Formula	Space group	Theory	Result
sulphur trioxide	P2$_{1}$/c, No. 14	PET-OMat-S+D3(BJ) (machine-learned potential)	unit cell volume 216.4 Å³; number of atoms in the cell 16; volume per atom 13.52 Å³
LaPt	Cmcm, No. 63	r²SCAN	unit-cell volume (Z = 4) 202.4 Å³
BaLaTi$_{2}$S$_{5}$	P4/mmm, No. 123	vdW-DF3-opt2	unit cell volume 194.7 Å³; number of atoms in the cell 9; volume per atom 21.64 Å³
YPt$_{5}$Sn$_{2}$	Immm, No. 71	r²SCAN	volume of the conventional unit cell (Z = 2) 305.3 Å³; volume per atom 19.08 Å³
MoSi2-type Cr$_{2}$Al	-	HSE06	cell volume V (Z = 2) 73.20 Å³
ordered Mg$_{0.5}$Cd$_{0.5}$O	I$\bar{4}$2d, No. 122	r²SCAN	unit cell volume (16 atoms) 221.4 Å³; volume per atom 13.84 Å³
PbHgSeTe	P3m1, No. 156	r²SCAN	cell volume V 451.1 Å³; number of atoms in the cell 12
InGa$_{5}$As$_{3}$Bi$_{3}$	P3m1, No. 156	LDA	conventional cell volume (12 atoms) 326.4 Å³
Ba$_{6}$S$_{5}$	C2/m, No. 12	PBEsol	unit cell volume 758.0 Å³; number of atoms in the cell 22; volume per atom 34.45 Å³
rock-salt europium(II) selenide	-	PBE	cell volume V 226.6 Å³; number of formula units Z 4
CoAl$_{2}$	I4/mmm, No. 139	optPBE-vdW	conventional cell volume (6 atoms) 77.78 Å³
TaW	Cmmm	PW91	volume of the unit cell 68.06 Å³; number of atoms in the cell 4; volume per atom 17.02 Å³
lead(II) telluride	P6$_{3}$/mmc, No. 194	rSCAN	unit cell volume (Z = 2) 172.9 Å³
platinum(IV) sulfide	P$\bar{3}$m1, No. 164	LDA	conventional cell volume 49.18 Å³; number of atoms in the cell 3
In$_{2}$Te	R$\bar{3}$m, No. 166	PBEsol	unit-cell volume (hexagonal axes) 534.4 Å³; number of atoms in the cell 18
BaMgTe$_{2}$	P4/mmm, No. 123	PBEsol	volume of the unit cell (Z = 1) 141.4 Å³
CaTiIr$_{2}$Ge	I$\bar{4}$m2, No. 119	PET-OMAD-S (machine-learned potential)	volume of the unit cell 181.3 Å³; number of atoms in the cell 10
LiPtInGa	F$\bar{4}$3m, No. 216	TPSS	unit cell volume 259.1 Å³; number of formula units Z 4; volume per atom 16.20 Å³
InGa$_{3}$NAs$_{3}$	Pm, No. 6	HSEsol	unit cell volume (Z = 1) 160.8 Å³
hafnium orthosilicate	Ima2, No. 46	MACE-MPA-0+D3(BJ) (machine-learned potential)	cell volume 606.5 Å³; number of atoms in the cell 24
LaSnAlTiO6	F-43m	LDA	volume of the unit cell (Z = 4) 440.9 Å³
InAl$_{2}$GaAsSb$_{3}$	Pm, No. 6	r2SCAN+D4	unit cell volume 228.8 Å³; number of atoms in the cell 8
BSe	R3m	LDA	volume of the conventional unit cell (hexagonal axes) 187.2 Å³; number of atoms in the cell 12; volume per atom 15.60 Å³
Cu2GeSe2S	Imm2	r²SCAN	cell volume (12 atoms) 245.4 Å³
SrPt$_{2}$ZnAl	I$\bar{4}$m2, No. 119	LAK	unit-cell volume (10 atoms) 204.5 Å³
KTl2BSe3	P21/m	r2SCAN+rVV10	conventional cell volume (Z = 2) 383.6 Å³
CaLa2H8	Immm	r²SCAN	unit cell volume (22 atoms) 255.0 Å³
CrZrNbN$_{3}$	I4mm, No. 107	SevenNet-0 (machine-learned potential)	conventional cell volume (Z = 2) 128.8 Å³
anti-K2NiF4-type Ca$_{4}$Bi$_{2}$O	-	PBE	cell volume V (14 atoms) 377.7 Å³
CrTiWN$_{3}$	P$\bar{3}$m1, No. 164	PET-OMat-S (machine-learned potential)	volume of the unit cell 114.6 Å³; number of atoms in the cell 12
L12 yttrium trialuminide	-	r²SCAN	conventional cell volume 76.28 Å³; number of atoms in the cell 4
Y$_{3}$SnAs$_{4}$	Pm$\bar{3}$m, No. 221	PBEsol	volume of the unit cell (8 atoms) 191.8 Å³